At the HSE06 level, LiGaAlO2N (Cmc21) shows a calculated least direct gap of 4.36 eV, a calculated band gap with spin-orbit coupling of 4.36 eV, a density of 3.93 g/cm³ and an energy above competing phases of 65 meV/atom.